DFT results

Within r2SCAN+rVV10, the triclinic C18H14CuN8 (010) surface (space group P-1) (N-terminated, with C (out of CH), N, H, H, C, C, H (out of CH), C, C, CNH, H, C and C beneath, from the bulk band edges) is found to have a surface ionization potential of 6.22 eV.
Within hybrid DFT (HSE06), the triclinic Pb2Se5 (100) surface (space group P1) (Se-terminated, with Pb beneath, from the bulk band edges) is found to have a surface ionization potential of 4.67 eV.
The (100) surface of Zr2TiO6 (space group P42/mnm) (7.1 Å film) was studied in DFT-PBEsol, where its surface ionization potential equals 7.50 eV.
the trigonal Ba3TeS2 (10-11) surface (space group P-3m1) (terminated by a half layer of Ba, with S, Ba and Te beneath, from the bulk band edges) was studied in hybrid DFT (HSE06), where its surface ionization potential equals 4.10 eV.
Within DFT-PBEsol, the trigonal Sn3SeTe2 (11-20) surface (space group P-3m1) (8.7 Å slab) is found to have a surface ionization potential of 4.50 eV.
Within hybrid DFT (HSE06), the monoclinic FePSe (010) surface (space group P21/c) (PSe-terminated, with Fe beneath, from the bulk band edges) is found to have a surface ionization potential of 5.57 eV.
Within hybrid DFT (HSE06), the rhombohedral SnMgF6 (10-14) surface (space group R-3) (terminated by a half layer of F, with a half layer of F and MgSnF2 beneath, from the bulk band edges) is found to have a surface ionization potential of 12.62 eV.
Within r2SCAN+rVV10, the (010) surface of Cs4Na2Y2(O2)F10 (space group Fmmm) is found to have a surface ionization potential of 3.10 eV.
Within DFT (r2SCAN), the tetragonal Al2CO (110) surface (space group I-42d) (7.8 Å slab) is found to have a surface ionization potential of 5.01 eV.
the B20 RuSi (111) surface (Si-terminated, with 3 Ru beneath, from the bulk band edges) was studied in hybrid DFT (HSE06), where its surface ionization potential equals 5.18 eV.
the orthorhombic Ge5Te4S (010) surface (space group Imm2) (GeS-terminated, with Ge beneath, from the bulk band edges) was studied in hybrid DFT (HSE06), where its surface ionization potential equals 4.26 eV.
The (010) surface of GaSBr (space group Pmn21) was studied in r2SCAN+rVV10, where its surface ionization potential equals 6.88 eV.